First-principles data

| crystal | symmetry | case | functional | remark | result |
|---|---|---|---|---|---|
| HfZrGe₄ | Amm2, no. 38 | - | r²SCAN | - | colour CIELAB (L*) 80; colour CIELAB (a*) 1; colour CIELAB (b*) 2; colour CIELAB (C*) 2 |
| Mn₅GaSe₈ | F4̄3m, no. 216 | (110) surface plane, terminated by MnSe (out of MnSe₂) over Se (out of MnSe₂) and Mn₃GaSe₄ | r²SCAN | - | work function 5.43 eV |
| Zr₅P₂Se₄ | R3̄m, no. 166 | - | r²SCAN+rVV10 | - | mean Bader charge (Zr) 1.70 e; mean Bader charge (P) -1.87 e; mean Bader charge (Se) -1.19 e |
| Ti3GaC | Pmmm | - | r²SCAN | - | permittivity at 633 nm (ε1) 5.3; permittivity at 633 nm (ε2) 22 |
| Te₂O₃F₂ | P1̄, no. 2 | self-trapped hole | r²SCAN+rVV10 | - | trapping energy 0.60 eV; level above valence band 1.75 eV; distortion energy 1.15 eV; hopping barrier 0.29 eV |
| C₈H₄N₂S₂ | P2₁/c, no. 14 | - | rVV10 | doubtful | mean electron mass 4.20 m_e |
| crystalline HfLu on amorphous ZrO2 | - | - | r²SCAN | a learned potential made the glass | work function of the parted electrode 3.518 eV; unrelaxed work of separation 5.022 J/m² |
| NiCr₃(PO₄)₄ | Pm, no. 6 | - | HSE | - | calculated band gap 1.34 eV |
| Fr2AgInCl6 | Fm-3m | - | r²SCAN+rVV10 shifted to the HSE06 gap | - | direct absorption at 589 nm 0.00 per μm; efficiency of an ideal solar cell 0.5 μm thick by direct absorption 4.8 % |
| Ag₃MoO₃F₃ | R3, no. 146 | electrons | r²SCAN+SOC | - | Seebeck coefficient at 600 K (doping 1e+18 per cm³) -673 μV/K; Seebeck coefficient at 600 K (doping 1e+19 per cm³) -475 μV/K; Seebeck coefficient at 600 K (doping 1e+20 per cm³) -277 μV/K; Seebeck coefficient at 600 K (doping 1e+21 per cm³) -90 μV/K |
| Ca2B6O11 | P21/c | - | r²SCAN | - | electron mass (at 15° from c) 0.55 m_e; electron mass (along b) 0.74 m_e; electron mass (at 15° from the normal to the bc plane) 0.78 m_e |
| K₂TiSi₃O₉ | R3, no. 146 | - | r²SCAN | - | nearest neighbours (Si–O) 1.60 Å; nearest neighbours (Ti–O) 1.95 Å; nearest neighbours (K–O) 2.73 Å |